Simulation summary

Al2Ga2PAsSb2 (space group Amm2) by HSE => cell volume (16 atoms) 403.0 Å³
Zn3HgSe4 (space group Pm) by Stillinger-Weber (force field) => cell volume 192.0 Å³, number of formula units Z 1, volume per atom 24.00 Å³
LaPt3Au (space group Imm2) by HSE => cell volume (10 atoms) 197.2 Å³
NaCl-type copper monobromide by HSEsol => cell volume (8 atoms) 149.8 Å³
Ta4Nb2C5 (space group C2/m) by r²SCAN => cell volume (Z = 2) 264.9 Å³
nickel monoaluminide (NiAl) (space group P2_13) by EAM (force field) => cell volume 114.0 Å³, number of atoms in the cell 8, volume per atom 14.25 Å³
rhombohedral KNbO3 (space group R3m) by GGA-PBEsol => cell volume (hexagonal axes, 15 atoms) 192.4 Å³, volume per atom 12.83 Å³
germanium(II) selenide (GeSe) (space group F-43m) by rev-vdW-DF2 => cell volume (8 atoms) 250.5 Å³
CrVMoO6 (space group Pmn2_1) by r2SCAN+U => cell volume 186.3 Å³, number of formula units Z 2
Ba2Sr2GeTe2 (space group Fdd2) by r2SCANh => cell volume (Z = 8) 2095 Å³
Np(PO4)F (space group C2/m) by r²SCAN => cell volume 393.1 Å³, number of atoms in the cell 28, volume per atom 14.04 Å³
Rb2PdF5 (space group P4/mmm) by r²SCAN => cell volume (Z = 1) 154.3 Å³
ZnPtSn (space group F-43m) by r²SCAN => cell volume 234.5 Å³, number of atoms in the cell 12
Ti4TaCN4 (space group Imm2) by SevenNet-0 (machine-learned potential) => cell volume 198.8 Å³, number of atoms in the cell 20
SrMg3Ge8O20 (space group Pm) by r²SCAN => cell volume (Z = 1) 335.1 Å³, volume per atom 10.47 Å³
CsNaHgS2 (space group I-4m2) by LDA+U => cell volume 254.6 Å³, number of atoms in the cell 10
CaW2O(PO4)2 (space group Pnma) by r2SCAN+U => cell volume 715.7 Å³, number of atoms in the cell 56, volume per atom 12.78 Å³
CaMgAl3 (space group I-4m2) by r²SCAN => cell volume 221.6 Å³, number of formula units Z 2
CoC2N2S2 (space group C2/m) by rev-vdW-DF2 => cell volume (Z = 2) 206.4 Å³
copper thiogallate (CuGaS2) (space group Pmn2_1) by r2SCAN+D3(BJ)-ATM => cell volume (8 atoms) 148.6 Å³
Ba2PbZr3O9 (space group P4/mmm) by PET-MAD-S 1.6 (machine-learned potential) => cell volume 220.2 Å³, number of formula units Z 1
VMo3N4 (space group P2/m) by LDA => cell volume 74.80 Å³, number of formula units Z 1
Gd2MgO4 (space group Pnma) by r²SCAN => cell volume (28 atoms) 373.8 Å³
VNi2Zn (space group P4/mmm) by GGA-PBEsol => cell volume 45.83 Å³, number of atoms in the cell 4, volume per atom 11.46 Å³